First-principles data

formula	space group	functional	remark	net magnetic moment [μB per atom]
Dy2SeS2	Immm, no. 71	r²SCAN+rVV10	4f moments left out	0.00
Ir3YB	Pm-3m, no. 221	r²SCAN	-	0.00